HSE06 run on cadmium telluride, substitutional P on the Te site (remark: the host may rearrange around P_Te(+1)) finished: transition level above valence band (+1/-1) = 0.13 eV, transition level below conduction band (+1/-1) = 1.38 eV